Computed values

Zr3HfS3Se5 in P3m1, #156 by DFT-LDA (remark: doubtful: the gap is so narrow that the bands may be inverted) -> hole conductivity effective mass (directional harmonic mean) 0.254 m_e
Zn2BeSe2Te in P3m1, #156, +1.5% biaxial strain in the (10-10) plane by r²SCAN -> hole conductivity effective mass (directional harmonic mean) 0.332 m_e, strain energy Es 3.749 meV atom⁻¹, average in-plane stress (σxx + σyy)/2 (tensile > 0) 1.790 GPa
Cu3K2RbP2 in R-3m, #166 by r²SCAN -> hole conductivity effective mass (directional harmonic mean) 0.840 m_e, highest Gamma-point phonon wavenumber of the calculated cell 368.6 cm^-1
Zn3Mg2SSe4 in R3m, #160, -1.5% biaxial strain in the (10-10) plane by r²SCAN -> hole conductivity effective mass (directional harmonic mean) 0.446 m_e, strain energy Es 3.628 meV atom⁻¹, average in-plane stress (σxx + σyy)/2 (tensile > 0) -1.597 GPa
CoCaAgH6 in F-43m, #216 by LAK -> hole conductivity effective mass (directional harmonic mean) 1.640 m_e
Cd3HgSeTe3 in P3m1, #156 by TASK -> hole conductivity effective mass (directional harmonic mean) 0.228 m_e
Rb2GeSe2O8 in R-3m, #166 by revTPSS -> hole conductivity effective mass (directional harmonic mean) 2.390 m_e
C4H7BrINTe2 in Cc, +2% uniaxial strain along [001] by r2SCAN+SOC -> hole conductivity effective mass (directional harmonic mean) 2.535 m_e
WSSe in Pm, +0.75% uniaxial strain along [001] by GFN1-xTB (tight binding) (remark: doubtful: it relaxed to a cell whose proportions differ from the given one's by over 8%) -> hole conductivity effective mass (directional harmonic mean) 0.763 m_e, strain energy Es 0.236 meV atom⁻¹, uniaxial stress (tension positive) 0.569 GPa
LaGaH4F2 in I4/mmm by GGA-PBEsol (remark: doubtful) -> hole conductivity effective mass (directional harmonic mean) 0.517 m_e
MgCaGe in P4/nmm, #129 by HSE12s (remark: doubtful) -> hole conductivity effective mass (directional harmonic mean) 0.223 m_e
InScN2 in R-3m, #166 by BLYP -> hole conductivity effective mass (directional harmonic mean) 0.440 m_e